Calculated properties

When Pb (Fm-3m) is measured, the shear modulus is 5.59 GPa (fcc), the Young's modulus is 16 GPa (fcc, 298 K), the C11 is 48.8 GPa (single crystal, 293 K, isothermal) and the C12 is 40.3 GPa (single crystal, 298 K). PBEsol gives lead (Pb) in Fm-3m an average DOS within approximately ±0.2 eV of the Fermi level of 0.497 states/eV per atom, an average band velocity magnitude at EF of 14.13 10⁵ m/s, a G_VRH of 12.38 GPa, a polycrystalline Young's modulus (Hill) of 34.18 GPa, a C11 of 55.90 GPa and a C12 of 43.63 GPa. PBEsol gives TaGa2Al in I-4m2 a lattice constant a of 3.797 Å, a c of 8.640 Å, a calculated density of 9.263 g/cc, a nearest-neighbor distance averaged over all atoms of 2.685 Å and a min. internuclear distance of 2.685 Å.